Simulation summary

| crystal | symmetry | case | method | remark | result |
|---|---|---|---|---|---|
| bilayer with MoxW1−xSe2 (x = 0.75) on top of PtS2 | - | - | r²SCAN+rVV10 | - | interface binding energy 16.2 meV/Å²; vdW gap width 3.45 Å; interfacial dipole step ΔV -0.101 eV |
| GaAl2N3 | #9 | calculated at 600 K | r2SCAN meta-GGA | - | lattice thermal conductivity (κl) along [100] 41 W/m·K; κ_lat (b axis) 33 W/m·K; lattice thermal conductivity along [001] 41 W/m·K |
| YAlGeO5 | #55 | +4.5% biaxial strain parallel to (010) | r2SCAN meta-GGA | - | average volume per atom 11.2 Å³ per atom |
| ZnTe | F-43m | N on Te's site next to N on Te's site | HSE06 hybrid DFT | the host may rearrange around N_Te–N_Te(+2) | (2-/2+) thermodynamic transition level above the valence band edge 0.74 eV; (2-/2+) thermodynamic transition level below the conduction band edge 1.50 eV |
| RhAs | Pnma | - | r2SCAN meta-GGA | - | electric field gradient Vzz at Rh -1.18 ×10²¹ V/m²; asymmetry parameter of the electric field gradient at Rh 0.21; electric field gradient Vzz at As 9.14 ×10²¹ V/m²; asymmetry parameter of the electric field gradient at As 0.93; absolute value of eQV_zz/h at the arsenic nucleus 68.7 MHz; maximum arsenic nuclear quadrupole resonance (NQR) frequency 39.0 MHz |
| Sr3Sc2O6 | I4/mmm | Cl on O's site, site 4e at 0 0 0.3 | r²SCAN with HSE06 band edges | further charges may be stable | unpaired electron count at charge +1 0.00; unpaired electron count at charge 0 1 |
| Ta7Nb2 | P-3m1 | (11-20) surface, ending in Ta7Nb2 over Ta7Nb2 | r2SCAN meta-GGA | - | direction-averaged surface stress (tensile positive) 2.4 N/m |
| Ba3Sc(CO3)F7 | Cmcm | - | r2SCAN meta-GGA | - | electric field gradient Vzz at Sc 1.75 ×10²¹ V/m²; asymmetry parameter of the electric field gradient at Sc 0.32; absolute value of eQV_zz/h at the scandium nucleus 9.32 MHz; maximum scandium nuclear quadrupole resonance (NQR) frequency 1.98 MHz; electric field gradient Vzz at C 3.05 ×10²¹ V/m²; asymmetry parameter of the electric field gradient at C 0.15 |